Q: What does DFT-r2SCAN give for the (001) surface of Cr3C2 (Cmcm) (ending in Cr over C)?
A: The work function φ is 4.3 eV.

Task: estimate the vdW-DF-cx result for NaCaScF6 (No. 143) (remark: doubtful).
Answer: mh* (harmonic average over directions) 4.839 m0

Task: estimate the DFT-r2SCAN result for the (112) surface of TiTcSi (Pnma).
Answer: work function φ 4.5 eV

Q: What does r2SCAN with HSE06 band edges give for the amorphous ZrO2–Ti3Al interface (remark: a learned potential made the glass; doubtful)?
A: The p-type barrier height is 4.17 eV.

Q: What does r2SCAN + SOC give for CaAlPO (Pmc21)?
A: The r2SCAN+SOC band gap is 2.44 eV.

Q: What does r2SCAN+rVV10 with HSE06 band edges give for substitutional Si on the Se site (Si_{Se}) in 2H-WSe2 (No. 194)?
A: The zero-phonon line (ZPL) for electron capture at q = 0 is 0.97 eV, the dFC (electron capture, initial charge state 0) is 0.22 eV, the mean phonon energy of the q → q − 1 electron-capture transition with q = 0 is 32 meV, the lower-bound estimate of the Huang–Rhys parameter S for electron trapping in charge state 0 is 6.8, the classical electron capture barrier ΔEb (initial charge 0) is 0.65 eV and the emission peak energy for radiative electron capture in charge state 0 is 0.76 eV.

Task: estimate the TASK result for C8H18N2Te4 (C2/m) (at 2 GPa).
Answer: computed minimum vertical band gap 0.877 eV

Task: estimate the DFT-r2SCAN result for KBa6GdZr2Ti6O24 (Cm) (remark: the magnetic order is undecided).
Answer: magnetic moment per atom 0.2 μB/atom

Task: estimate the DFT-r2SCAN result for L12 MgAg3.
Answer: electric field gradient Vzz at Mg 0.00 ×10²¹ V/m², electric field gradient Vzz at Ag -3.15 ×10²¹ V/m² and asymmetry parameter η of the Ag EFG tensor 0.00

Task: estimate the r2SCAN+U result for Na2CeYO4 (No. 10).
Answer: V/N 15 Å^3/atom

Q: What does DFT-HSE06 give for the (001) surface of ottemannite Sn2S3 (Pnma) (ending in S over Sn, from the bulk band edges)?
A: The surface electron affinity (EA) is 4.4 eV.
In the lab, Sn2S3 (Pnma) shows a surface electron affinity of 3.56 eV (single crystal, 300 K, XPS and IPES).

Task: estimate the DFT-r2SCAN result for OsSe2 (No. 205).
Answer: stiffness coefficient c11 381 GPa, stiffness coefficient c12 67.0 GPa and stiffness coefficient c44 97.9 GPa

Task: estimate the DFT-r2SCAN result for CaAs2Se4 (No. 14).
Answer: volumetric mass density 4.30 g cm⁻³, formation energy with respect to competing phases 34 meV/atom and cohesive energy per atom 3.29 eV per atom

Q: What does r2SCAN+rVV10 give for Rb2Li2P2S6 (No. 12)?
A: The electron density-of-states effective mass is 1.2 m0, the Nc at 300 K is 3.4e+19 per cm³, the spacing of the two lowest CBs is 0.54 eV, the effective mass (holes) is 1.3 m0, the valence-band density-of-states effective mass is 2.4 m0 and the effective density of states at the valence band edge at 300 K is 9.2e+19 per cm³.

Q: What does DFT-HSE06 give for MgTc2O8 (No. 164)?
A: The computed Eg^dir is 4.67 eV and the computed Eg (with SOC) is 4.65 eV.

Q: What does DFT-r2SCAN give for Ni8BP2 (No. 12)?
A: The minimum Ni–B interatomic distance is 2.11 angstrom and the minimum Ni–P interatomic distance is 2.13 angstrom.

Q: What does r2SCAN+U and HSE06 give for NbVO4 (No. 13)?
A: The ωLO,max is 847 cm⁻¹.

Task: estimate the DFT-r2SCAN result for Ga(SO4)F (No. 2) (at T = 600 K).
Answer: frequency at 50% cumulative lattice thermal conductivity 83 cm⁻¹ and frequency at 90% cumulative lattice thermal conductivity 286 cm⁻¹

Task: estimate the DFT-PBEsol result for CoCN2 (P63/mmc).
Answer: DOS within ~0.2 eV of EF 0.359 states/eV per atom, G_VRH 72.15 GPa, VRH Young's modulus 192.2 GPa, elastic constant C11 230.4 GPa, elastic constant C12 99.64 GPa and elastic constant C13 172.4 GPa

Q: What does DFT-r2SCAN give for Zr4RhAg (No. 123)?
A: The colour parameter L* is 81, the redness (a*) is -1, the colour coordinate b* is 1 and the metric chroma C*ab is 1.

Q: What does DFT-r2SCAN give for Pd7Al3 (C2/m)?
A: The colour parameter L* is 82, the colour coordinate b* is 3 and the metric chroma C*ab is 3.

Task: estimate the PBEsol on HSE06 bands + SOC result for mobile holes (h⁺) in 1T-HfSe2.
Answer: multivalley density of states effective mass (300 K) 0.53 m0, 300 K effective density of states of the band 0.98 ×10¹⁹ per cm³, modeled Seebeck coefficient at a carrier concentration of 1 × 10¹⁸ cm⁻³ and 300 K 400 μV/K, highest model-predicted power factor (PF) at 300 K 6.6 μW/(cm K²), electronic contribution to the dielectric constant 10.4 and static dielectric constant ε0 46.5

Q: What does r2SCAN+rVV10 give for TlErS2 (No. 166) (remark: 4f levels left out)?
A: The band gap pressure coefficient is -15.1 meV/GPa, the computed band gap volume deformation potential is 0.82 eV and the modulus of hydrostatic compression is 54.7 GPa.

Q: What does DFT-r2SCAN give for Cs5SiBiAs2 (Pnma)?
A: The r2SCAN-BTE κl ∥ a at 300 K is 0.15 W m-1 K-1, the component of the lattice thermal conductivity tensor along b at 300 K (DFT-r2SCAN, BTE) is 0.28 W m-1 K-1, the lattice thermal conductivity κL in the c direction at 300 K from the phonon BTE with the r2SCAN functional is 0.19 W m-1 K-1, the phonon MFP at 50% of cumulative κL at 300 K from the Boltzmann transport equation with r2SCAN is 3.6 nm, the mean κ_lat at 300 K with no phonon–isotope scattering (r2SCAN phonon BTE) is 0.21 W m-1 K-1 and the 4-phonon to total scattering rate ratio for heat-carrying modes (phonon BTE, r2SCAN, 300 K) is 18.0 %.